At the LDA level, GaGeSb2 (R-3m, No. 166) shows a unit cell volume (hexagonal axes) of 274.8 Å³ and a number of formula units Z of 3.
At the TM level, AlAs2Ga3N2 (Fmm2, No. 42) shows a cell volume V of 516.9 Å³ and a number of atoms in the cell of 32.
According to r²SCAN, the sodium platinum boride Na3Pt7B2 (R-3m, No. 166) has a conventional cell volume (hexagonal axes, 36 atoms) of 575.3 Å³.
According to PBE+D3(BJ), CuS3Sc2Se (P-6m2, No. 187) has a cell volume V of 146.3 Å³ and a number of formula units Z of 1.
According to rev-vdW-DF2, boron nitride (P-6m2, No. 187) has a conventional cell volume (4 atoms) of 35.63 Å³.
According to HSE06, the barium platinum hydride Ba2PtH6 (I4/mmm, No. 139) has a unit cell volume (18 atoms) of 267.8 Å³.
At the rSCAN level, intermetallic CaAg2In (Fm-3m, No. 225) shows a cell volume V of 344.0 Å³ and a number of formula units Z of 4.
At the r²SCAN level, the bismuth titanium oxide BiTiO3 (R3m, No. 160) shows a unit-cell volume (hexagonal axes) of 190.5 Å³, a number of formula units Z of 3 and a volume per atom of 12.70 Å³.
According to r²SCAN, intermetallic Ti4FeCd (P4/mmm, No. 123) has a conventional cell volume (6 atoms) of 96.77 Å³.
According to HSE06+D3, CrB-type nickel monoboride has a volume of the unit cell (8 atoms) of 60.64 Å³.
At the r²SCAN level, intermetallic PtLi4 (Im-3m, No. 229) shows a volume of the conventional unit cell of 192.1 Å³ and a number of formula units Z of 2.
At the HSE06 level, intermetallic ScInCdAl (Pmmm, No. 47) shows a volume of the conventional unit cell (4 atoms) of 81.60 Å³.
According to PBE, zinc-blende AlP (F-43m) has a cell volume of 166.9 Å³ and a number of atoms in the cell of 8.
At the HSE06 level, orthorhombic PZO shows a conventional cell volume (Z = 8) of 573.0 Å³ and a volume per atom of 14.33 Å³.
According to r2SCAN+D4+SOC, AlBaFSi (P4/nmm, No. 129) has a unit cell volume of 172.7 Å³ and a number of atoms in the cell of 8.
According to r²SCAN, the lanthanum niobium boride LaNbB4 (P6/mmm, No. 191) has a conventional cell volume of 67.24 Å³ and a number of atoms in the cell of 6.
At the PBEsol level, HfSiO4 (I-4m2) shows a cell volume (12 atoms) of 135.3 Å³.
According to rev-vdW-DF2, ZrOS (P3m1) has a unit cell volume (3 atoms) of 51.30 Å³.
According to HSE06, N2OScTa (Fmmm, No. 69) has a cell volume V of 464.2 Å³, a number of atoms in the cell of 40 and a volume per atom of 11.60 Å³.
According to r²SCAN, the barium palladium antimonide BaPd2Sb2 (I4/mmm, No. 139) has a volume of the conventional unit cell (10 atoms) of 249.9 Å³.
According to WC, intermetallic Li3Zn (Fm-3m, No. 225) has a volume of the unit cell (16 atoms) of 244.6 Å³.
At the r²SCAN level, Mo6Se8Sn Chevrel phase shows a volume of the unit cell (hexagonal axes, Z = 3) of 958.5 Å³.
According to r²SCAN, the potassium copper antimonide K5CuSb2 (P6_3/mmc, No. 194) has a volume of the unit cell of 620.5 Å³, a number of formula units Z of 2 and a volume per atom of 38.78 Å³.
At the PBEsol+D3 level, MgCd3S2Se2 (P3m1) shows a cell volume V of 200.6 Å³, a number of formula units Z of 1 and a volume per atom of 25.08 Å³.